DFT results

rubidium calcium neptunium bromide RbCaNpBr$_{6}$ (P-31c, no. 163), Np-237 Mossbauer data
functional: r²SCAN
Np Mössbauer shift δ (w.r.t. NpAl$_{2}$): 29 mm/s